CuSrAs in No. 194 by hybrid DFT (HSE06) => volume of the unit cell (6 atoms) 135.3 Å³, volume per atom 22.55 Å³